Task: estimate the r2SCAN result for monoclinic BN4PZn2 in Pc.
Answer: volume of the conventional unit cell (16 atoms) 144.2 Å³ and volume per atom 9.010 Å³

Q: What does RPBE give for orthorhombic O3ScTb in Pnma?
A: The volume of the conventional unit cell is 258.4 Å³, the number of formula units Z is 4 and the volume per atom is 12.92 Å³.

Q: What does r2SCAN+rVV10 give for cubic Ca3NSb in Pm-3m?
A: The volume of the conventional unit cell (5 atoms) is 112.6 Å³.

Task: estimate the r2SCAN+rVV10 result for orthorhombic GaIn3Nb3Pt4Ta in I222.
Answer: volume of the conventional unit cell (24 atoms) 468.5 Å³

Task: estimate the r2SCAN result for Nb2Ag in P4/nmm.
Answer: volume of the conventional unit cell 106.8 Å³, number of atoms in the cell 6 and volume per atom 17.80 Å³

Task: estimate the mBEEF result for Zr2VC3 in P-3m1.
Answer: volume of the conventional unit cell 69.07 Å³ and number of atoms in the cell 6

Q: What does PBE give for trigonal CMo2N3Ru2 in P3m1?
A: The volume of the conventional unit cell (Z = 1) is 83.93 Å³ and the volume per atom is 10.49 Å³.

Task: estimate the PET-OMat-S (machine-learned potential) result for hexagonal NiS.
Answer: volume of the conventional unit cell 53.32 Å³ and number of formula units Z 2

Q: What does PBE+D3(BJ) give for triclinic Bi3SbSeTe5 in P1?
A: The volume of the conventional unit cell is 325.3 Å³ and the number of formula units Z is 1.

Task: estimate the r2SCAN result for rhombohedral As2Ba2O8Sr in R-3m.
Answer: volume of the conventional unit cell (hexagonal axes) 596.7 Å³, number of formula units Z 3 and volume per atom 15.30 Å³

Q: What does r2SCAN give for Mg4RhPd2Ag in R-3m?
A: The volume of the conventional unit cell (hexagonal axes) is 381.4 Å³ and the number of formula units Z is 3.

Task: estimate the PBEsol result for NbCr3Al2C2 in P3m1.
Answer: volume of the conventional unit cell 93.66 Å³ and number of atoms in the cell 8

Q: What does PET-OMAD-S+D3(BJ) (machine-learned potential) give for cubic CsI6RbSn in F-43m?
A: The volume of the conventional unit cell is 1393 Å³ and the number of formula units Z is 4.

Task: estimate the rev-vdW-DF2 result for CdHg2ZnTe2S2 in Cm.
Answer: volume of the conventional unit cell 471.0 Å³, number of atoms in the cell 16 and volume per atom 29.44 Å³

Q: What does PET-MAD-S 1.6 (machine-learned potential) give for In4B3P7 in R3m?
A: The volume of the conventional unit cell (hexagonal axes) is 810.9 Å³ and the number of atoms in the cell is 42.

Task: estimate the HISS+SOC result for W2Cu in P-3m1.
Answer: volume of the conventional unit cell 44.05 Å³ and number of formula units Z 1

Task: estimate the GFN1-xTB (tight binding) result for cubic Si7Sn in P-43m.
Answer: volume of the conventional unit cell 183.7 Å³ and number of formula units Z 1

Task: estimate the LDA result for hexagonal SeZr in P63/mmc.
Answer: volume of the conventional unit cell (Z = 2) 75.92 Å³ and volume per atom 18.98 Å³

Q: What does MACE-MPA-0 (machine-learned potential) give for rhombohedral B3Mo in R-3m?
A: The volume of the conventional unit cell (hexagonal axes) is 221.8 Å³ and the number of atoms in the cell is 24.

Q: What does r2SCAN give for tetragonal BaLa4O10SrZn2 in I422?
A: The volume of the conventional unit cell (36 atoms) is 543.0 Å³.

Q: What does HSE06 give for trigonal Cd2OS in P3m1?
A: The volume of the conventional unit cell is 82.34 Å³ and the number of atoms in the cell is 4.

Task: estimate the PBE result for trigonal GaGeHSr in P3m1.
Answer: volume of the conventional unit cell (Z = 1) 78.60 Å³ and volume per atom 19.65 Å³

Q: What does PBE give for tetragonal BrPTa4 in P4mm?
A: The volume of the conventional unit cell is 118.9 Å³ and the number of atoms in the cell is 6.

Q: What does PET-OMat-S (machine-learned potential) give for rhombohedral Cd3MgS2Se2 in R3m?
A: The volume of the conventional unit cell (hexagonal axes, 24 atoms) is 653.0 Å³ and the volume per atom is 27.21 Å³.

Q: What does r2SCAN+U give for orthorhombic CuLi2O4V in Pmn21?
A: The volume of the conventional unit cell (16 atoms) is 172.6 Å³.

Task: estimate the r2SCAN result for orthorhombic AuCuTa2 in Pmm2.
Answer: volume of the conventional unit cell 65.16 Å³, number of formula units Z 1 and volume per atom 16.29 Å³

Q: What does r2SCAN give for orthorhombic As2Zr in Pnma?
A: The volume of the conventional unit cell is 230.5 Å³ and the number of atoms in the cell is 12.

Task: estimate the PW91 result for wurtzite BN.
Answer: volume of the conventional unit cell (4 atoms) 23.81 Å³

Q: What does PBEsol give for orthorhombic C3Ge10Si in Imm2?
A: The volume of the conventional unit cell (Z = 2) is 497.2 Å³.

Task: estimate the r2SCAN+rVV10 result for tetragonal CdSSe2Sn2 in I4/mmm.
Answer: volume of the conventional unit cell (12 atoms) 300.9 Å³

Q: What does PBEsol give for Li4PbO4 in Cmcm?
A: The volume of the conventional unit cell is 392.7 Å³ and the number of formula units Z is 4.

Task: estimate the PBEsol result for VSi2 in I4/mmm.
Answer: volume of the conventional unit cell 75.04 Å³ and number of atoms in the cell 6